| formula | space group | system | experiment | functional | result |
|---|---|---|---|---|---|
| HP1-silicon disulfide (SiS2) | - | - | SiS2 (Ibam): standard entropy = 80.3 J/(mol K) (298 K) | PBEsol, harmonic | upper bound over lower bound of the lowest phononic bandgap from DFT-PBEsol (taken as 1 without a gap) 1.18; zero-point vibrational energy calculated with PBEsol 55.0 meV/atom; vibrational entropy at 298 K (PBEsol) 76.5 J/(mol K) |
| KZnAs | P63/mmc | element: K | - | PBEsol, harmonic | upper bound over lower bound of the lowest phononic bandgap from DFT-PBEsol (taken as 1 without a gap) 1; zero-point vibrational energy calculated with PBEsol 24.5 meV/atom; vibrational entropy at 298 K (PBEsol) 118.8 J/(mol K); normalized first moment of the K partial phonon DOS (PBEsol) 108 cm-1; mean force constant of K (PBEsol) 28 N/m; one-dimensional root mean square displacement of potassium atoms at 0 K (PBEsol) 0.0651 Å |
| Co5Mg2SiB2 | #127 | - | - | PBEsol, harmonic | upper bound over lower bound of the lowest phononic bandgap from DFT-PBEsol (taken as 1 without a gap) 1.15; zero-point vibrational energy calculated with PBEsol 59.5 meV/atom; vibrational entropy at 298 K (PBEsol) 193 J/(mol K) |
| cesium magnesium bromide (CsMgBr3) | #221 | - | - | PBEsol, harmonic | upper bound over lower bound of the lowest phononic bandgap from DFT-PBEsol (taken as 1 without a gap) 1.09; zero-point vibrational energy calculated with PBEsol 18.6 meV/atom; vibrational entropy at 298 K (PBEsol) 242.0 J/(mol K) |
| Hf2Zr3Au3B | P63/mcm | - | - | PBEsol, harmonic | upper bound over lower bound of the lowest phononic bandgap from DFT-PBEsol (taken as 1 without a gap) 2.31; zero-point vibrational energy calculated with PBEsol 29.7 meV/atom; vibrational entropy at 298 K (PBEsol) 342.9 J/(mol K); vibrational heat capacity at 298 K from PBEsol harmonic phonon calculations 208.8 J/(mol K) |
| sodium gallate (NaGaO2) | #166 | - | - | PBEsol, harmonic | upper bound over lower bound of the lowest phononic bandgap from DFT-PBEsol (taken as 1 without a gap) 1; zero-point vibrational energy calculated with PBEsol 60.8 meV/atom; vibrational entropy at 298 K (PBEsol) 75.6 J/(mol K); vibrational heat capacity at 298 K from PBEsol harmonic phonon calculations 80.0 J/(mol K) |
| Hf4Cs8AsF21 | #156 | - | - | PBEsol, harmonic | upper bound over lower bound of the lowest phononic bandgap from DFT-PBEsol (taken as 1 without a gap) 1.56; zero-point vibrational energy calculated with PBEsol 34.8 meV/atom; vibrational entropy at 298 K (PBEsol) 1340 J/(mol K) |
| PdGeS | P213 | - | - | PBEsol, harmonic | upper bound over lower bound of the lowest phononic bandgap from DFT-PBEsol (taken as 1 without a gap) 1.05; zero-point vibrational energy calculated with PBEsol 39.7 meV/atom; vibrational entropy at 298 K (PBEsol) 83.1 J/(mol K) |
| zinc-blende beryllium selenide (BeSe) | #216 | - | - | PBEsol, harmonic | upper bound over lower bound of the lowest phononic bandgap from DFT-PBEsol (taken as 1 without a gap) 2.12; zero-point vibrational energy calculated with PBEsol 61.1 meV/atom; vibrational entropy at 298 K (PBEsol) 43.4 J/(mol K) |
| CsPaO3 | Pm-3m | - | - | PBEsol, harmonic | upper bound over lower bound of the lowest phononic bandgap from DFT-PBEsol (taken as 1 without a gap) 1.81; zero-point vibrational energy calculated with PBEsol 43.0 meV/atom; vibrational entropy at 298 K (PBEsol) 142.0 J/(mol K) |
| CdKP | #194 | element: K | - | PBEsol, harmonic | upper bound over lower bound of the lowest phononic bandgap from DFT-PBEsol (taken as 1 without a gap) 1.65; zero-point vibrational energy calculated with PBEsol 26.2 meV/atom; vibrational entropy at 298 K (PBEsol) 119.7 J/(mol K); normalized first moment of the K partial phonon DOS (PBEsol) 105 cm-1; mean force constant of K (PBEsol) 27 N/m; one-dimensional root mean square displacement of potassium atoms at 0 K (PBEsol) 0.0664 Å |
| ScAu2 | I4/mmm | element: Au | - | PBEsol, harmonic | upper bound over lower bound of the lowest phononic bandgap from DFT-PBEsol (taken as 1 without a gap) 1.46; zero-point vibrational energy calculated with PBEsol 24.5 meV/atom; vibrational entropy at 298 K (PBEsol) 121.5 J/(mol K); normalized first moment of the Au partial phonon DOS (PBEsol) 88 cm-1; mean force constant of Au (PBEsol) 101 N/m; one-dimensional root mean square displacement of gold atoms at 0 K (PBEsol) 0.0333 Å |
| ZnLi3SbO5 | #8 | element: Sb | - | PBEsol, harmonic | upper bound over lower bound of the lowest phononic bandgap from DFT-PBEsol (taken as 1 without a gap) 1; zero-point vibrational energy calculated with PBEsol 64.9 meV/atom; vibrational entropy at 298 K (PBEsol) 185 J/(mol K); normalized first moment of the Sb partial phonon DOS (PBEsol) 230 cm-1; mean force constant of Sb (PBEsol) 561 N/m; one-dimensional root mean square displacement of antimony atoms at 0 K (PBEsol) 0.0301 Å |
| ordered Cs0.5Na0.5AcO2 | #156 | - | - | PBEsol, harmonic | upper bound over lower bound of the lowest phononic bandgap from DFT-PBEsol (taken as 1 without a gap) 1.1; zero-point vibrational energy calculated with PBEsol 35.3 meV/atom; vibrational entropy at 298 K (PBEsol) 138.0 J/(mol K) |
| Ag2BaS2 | #164 | element: Ag | - | PBEsol, harmonic | upper bound over lower bound of the lowest phononic bandgap from DFT-PBEsol (taken as 1 without a gap) 1.37; zero-point vibrational energy calculated with PBEsol 24.2 meV/atom; vibrational entropy at 298 K (PBEsol) 209.0 J/(mol K); vibrational heat capacity at 298 K from PBEsol harmonic phonon calculations 119.5 J/(mol K); normalized first moment of the Ag partial phonon DOS (PBEsol) 68 cm-1; one-dimensional root mean square displacement of silver atoms at 298 K (PBEsol) 0.142 Å |
| MgF2 | P-31m | - | MgF2 (P42/mnm): heat capacity = 63.6 J/(mol K) (polycrystal, 300 K); MgF2 (rutile, P42/mnm): standard entropy = 57.2 J/(mol K) (298 K) | PBEsol, harmonic | upper bound over lower bound of the lowest phononic bandgap from DFT-PBEsol (taken as 1 without a gap) 1; zero-point vibrational energy calculated with PBEsol 58.5 meV/atom; vibrational entropy at 298 K (PBEsol) 57.6 J/(mol K); vibrational heat capacity at 298 K from PBEsol harmonic phonon calculations 61.2 J/(mol K) |
| Ti3B4Sb | P-6m2 | element: Sb | - | PBEsol, harmonic | upper bound over lower bound of the lowest phononic bandgap from DFT-PBEsol (taken as 1 without a gap) 1.36; zero-point vibrational energy calculated with PBEsol 81.6 meV/atom; vibrational entropy at 298 K (PBEsol) 120.0 J/(mol K); normalized first moment of the Sb partial phonon DOS (PBEsol) 140 cm-1; mean force constant of Sb (PBEsol) 156 N/m; one-dimensional root mean square displacement of antimony atoms at 0 K (PBEsol) 0.0329 Å |